First-principles data

PET-OMat-S (machine-learned potential) gives ordered PtPdSi<sub>1.5</sub>Ge<sub>0.5</sub> in Pm, no. 6 a volume of the unit cell (8 atoms) of 124.8 Å³. B3LYP predicts that Ca26CdC27Se9 in P3m1 has a cell volume of 1228 Å³, a number of formula units Z of 1 and a volume per atom of 19.49 Å³. PET-OMAD-S (machine-learned potential) gives Nowotny–Juza lithium zinc arsenide a unit cell volume of 203.2 Å³, a number of atoms in the cell of 12 and a volume per atom of 16.93 Å³. MACE-MPA-0 (machine-learned potential) gives ordered Sc<sub>0.125</sub>In<sub>0.125</sub>Ga<sub>0.5</sub>Al<sub>0.25</sub>N in I-4m2, no. 119 a conventional cell volume of 391.4 Å³ and a number of atoms in the cell of 32. HSE06 hybrid DFT predicts that BiSnCuSe<sub>3</sub> in P2<sub>1</sub>/m, no. 11 has a unit-cell volume of 310.6 Å³ and a number of formula units Z of 2. GGA-PBEsol predicts that AlBN<sub>2</sub> in Cm, no. 8 has a cell volume (24 atoms) of 191.4 Å³ and a volume per atom of 7.975 Å³. optPBE-vdW gives Sn<sub>3</sub>Hf<sub>2</sub>S<sub>10</sub> in P-3m1, no. 164 a unit-cell volume of 357.1 Å³, a number of formula units Z of 1 and a volume per atom of 23.80 Å³. r2SCAN meta-GGA predicts that Ca<sub>2</sub>SCl<sub>2</sub> in P-3m1, no. 164 has a volume of the conventional unit cell (Z = 1) of 132.1 Å³ and a volume per atom of 26.41 Å³. GGA-PBEsol predicts that Ir2CuNi in Pmm2 has a unit-cell volume (Z = 1) of 50.78 Å³. GGA-PBE predicts that PbFCl in P6<sub>3</sub>/mmc, no. 194 has a conventional cell volume of 131.5 Å³, a number of formula units Z of 2 and a volume per atom of 21.91 Å³. TPSS gives NaInO<sub>2</sub> (sodium indate) in R-3m, no. 166 a conventional cell volume (hexagonal axes) of 187.2 Å³ and a number of formula units Z of 3. r2SCAN meta-GGA predicts that HfAg<sub>2</sub>Cs<sub>2</sub>Se<sub>2</sub>S<sub>2</sub> in C2, no. 5 has a unit cell volume (Z = 2) of 556.4 Å³. r2SCAN meta-GGA gives ZnAg<sub>2</sub>Si<sub>2</sub> in C2/m, no. 12 a unit cell volume (Z = 2) of 179.4 Å³. GGA-PBEsol predicts that ordered Sc<sub>0.25</sub>Ga<sub>0.5</sub>Al<sub>0.25</sub>N in Pm, no. 6 has a conventional cell volume (8 atoms) of 94.59 Å³. HSE06 hybrid DFT gives AlB2As3 in P3m1 a volume of the unit cell (Z = 1) of 99.03 Å³. PET-OMat-S (machine-learned potential) predicts that Ag2HgZrTe4 in I-42m has a cell volume of 556.4 Å³ and a number of atoms in the cell of 16.